We ran SevenNet-l3i5 (machine-learned potential) on MoPbO$_{4}$ (space group I4$_{1}$md, No. 109) and found that its unit cell volume is 357.9 Å³, its number of atoms in the cell is 24 and its volume per atom is 14.91 Å³.